1. Cd5S3Te2 (Imm2): Stillinger-Weber (force field) volume 28.2 Å^3/atom
2. LaIrAl11 (C2/m): r2SCAN meta-GGA bulk resistivity times mean free path along the axis where the product is largest 18.6 ×10⁻¹⁶ Ω m²